Computed values

| compound | space group | case | functional | remark | E − E(P2/m ordering) [meV per atom] |
|---|---|---|---|---|---|
| Cs₂CdPbO₄ | P1 | - | PBEsol+D3(BJ) | doubtful: it includes the strain energy of another functional's geometry | 9.316 |
| Li2CdPbO4 | Imma | Imma order with 46% unlike pairs | SevenNet-l3i5 (machine-learned potential) | - | 6.876 |